DFT results

formula; symmetry; theory; result
La-Ag-Cd compound LaAgCd; P-6m2; r2SCAN; "electric field gradient (EFG) Vzz at cadmium nuclei 13.7 ×10²¹ V/m²; EFG asymmetry parameter η at the Cd site 0.00"
KLiZnP2O7; Pmc2_1; r2SCAN; "electric field gradient (EFG) Vzz at lithium nuclei -0.11 ×10²¹ V/m²; EFG asymmetry parameter η at the Li site 0.28; abs(CQ) for Li 0.107 MHz; highest Li NQR frequency 0.054 MHz; electric field gradient (EFG) Vzz at zinc nuclei -2.82 ×10²¹ V/m²; EFG asymmetry parameter η at the Zn site 0.66"
Zn-In-Ga compound ZnIn4Ga3; C2/m; r2SCAN; "electric field gradient (EFG) Vzz at zinc nuclei -2.21 ×10²¹ V/m²; EFG asymmetry parameter η at the Zn site 0.79; abs(CQ) for Zn 6.51 MHz; highest Zn NQR frequency 1.78 MHz"
Cu2C4N2H3SCl; P-1; r2SCAN+rVV10; "electric field gradient (EFG) Vzz at sulfur nuclei 16.6 ×10²¹ V/m²; EFG asymmetry parameter η at the S site 0.27; abs(CQ) for S 27.9 MHz; highest S NQR frequency 14.1 MHz; electric field gradient (EFG) Vzz at chlorine nuclei 4.31 ×10²¹ V/m²; EFG asymmetry parameter η at the Cl site 0.26"
BiTiS2; P2/c; r2SCAN; "electric field gradient (EFG) Vzz at bismuth nuclei 70.8 ×10²¹ V/m²; EFG asymmetry parameter η at the Bi site 0.07; abs(CQ) for Bi 722 MHz; highest Bi NQR frequency 120 MHz; electric field gradient (EFG) Vzz at titanium nuclei -2.76 ×10²¹ V/m²; EFG asymmetry parameter η at the Ti site 0.06"
strontium lanthanum copper oxide Sr3LaCu2O8; Amm2; r2SCAN; "electric field gradient (EFG) Vzz at lanthanum nuclei -8.01 ×10²¹ V/m²; EFG asymmetry parameter η at the La site 0.07; abs(CQ) for La 39.9 MHz; highest La NQR frequency 8.54 MHz"
potassium sodium protactinium oxide K2NaPaO4; P2/m; r2SCAN; "electric field gradient (EFG) Vzz at sodium nuclei -0.97 ×10²¹ V/m²; EFG asymmetry parameter η at the Na site 0.80; abs(CQ) for Na 2.43 MHz; highest Na NQR frequency 1.34 MHz; electric field gradient (EFG) Vzz at protactinium nuclei 51.5 ×10²¹ V/m²; EFG asymmetry parameter η at the Pa site 0.46"
La-In-Sn compound La2In3Sn3; Pmmm; r2SCAN; "electric field gradient (EFG) Vzz at lanthanum nuclei 0.90 ×10²¹ V/m²; EFG asymmetry parameter η at the La site 0.52; abs(CQ) for La 4.50 MHz; highest La NQR frequency 0.937 MHz"
GdBi2O4F; P4/mmm; r2SCAN; "electric field gradient (EFG) Vzz at gadolinium nuclei -10.1 ×10²¹ V/m²; EFG asymmetry parameter η at the Gd site 0.00; abs(CQ) for Gd 310 MHz; highest Gd NQR frequency 155 MHz; electric field gradient (EFG) Vzz at bismuth nuclei -30.7 ×10²¹ V/m²; EFG asymmetry parameter η at the Bi site 0.00"
CdSbO2Cl; P2_1/m; r2SCAN; "electric field gradient (EFG) Vzz at cadmium nuclei 7.64 ×10²¹ V/m²; EFG asymmetry parameter η at the Cd site 0.43; electric field gradient (EFG) Vzz at antimony nuclei -34.4 ×10²¹ V/m²; EFG asymmetry parameter η at the Sb site 0.33; abs(CQ) for Sb 452 MHz; highest Sb NQR frequency 133 MHz"
strontium palladium arsenide SrPd2As2; I4/mmm; r2SCAN; "electric field gradient (EFG) Vzz at strontium nuclei -1.18 ×10²¹ V/m²; EFG asymmetry parameter η at the Sr site 0.00; abs(CQ) for Sr 8.73 MHz; highest Sr NQR frequency 1.45 MHz; electric field gradient (EFG) Vzz at arsenic nuclei 13.9 ×10²¹ V/m²; EFG asymmetry parameter η at the As site 0.00"
Ag2Al2Te3Se; C2; r2SCAN+rVV10; "electric field gradient (EFG) Vzz at silver nuclei 3.17 ×10²¹ V/m²; EFG asymmetry parameter η at the Ag site 0.20; electric field gradient (EFG) Vzz at aluminum nuclei -0.20 ×10²¹ V/m²; EFG asymmetry parameter η at the Al site 0.39; abs(CQ) for Al 0.726 MHz; highest Al NQR frequency 0.212 MHz"
Sc3CuAl3Sn2; P-62m; r2SCAN; "electric field gradient (EFG) Vzz at scandium nuclei -0.44 ×10²¹ V/m²; EFG asymmetry parameter η at the Sc site 0.41; abs(CQ) for Sc 2.35 MHz; highest Sc NQR frequency 0.495 MHz; electric field gradient (EFG) Vzz at copper nuclei -1.79 ×10²¹ V/m²; EFG asymmetry parameter η at the Cu site 0.00"
Y2SnN; R-3m; r2SCAN; "electric field gradient (EFG) Vzz at yttrium nuclei 1.16 ×10²¹ V/m²; EFG asymmetry parameter η at the Y site 0.00; electric field gradient (EFG) Vzz at tin nuclei -36.3 ×10²¹ V/m²; EFG asymmetry parameter η at the Sn site 0.00; electric field gradient (EFG) Vzz at nitrogen nuclei 0.10 ×10²¹ V/m²; EFG asymmetry parameter η at the N site 0.00"
La-Mg-Zn-Ga compound LaMgZnGa2; I-4m2; r2SCAN; "electric field gradient (EFG) Vzz at lanthanum nuclei 8.31 ×10²¹ V/m²; EFG asymmetry parameter η at the La site 0.00; abs(CQ) for La 41.4 MHz; highest La NQR frequency 8.87 MHz; electric field gradient (EFG) Vzz at magnesium nuclei -1.16 ×10²¹ V/m²; EFG asymmetry parameter η at the Mg site 0.00"
Ag5SF2; Cm; r2SCAN; "electric field gradient (EFG) Vzz at sulfur nuclei -3.81 ×10²¹ V/m²; EFG asymmetry parameter η at the S site 0.18; abs(CQ) for S 6.39 MHz; highest S NQR frequency 3.21 MHz"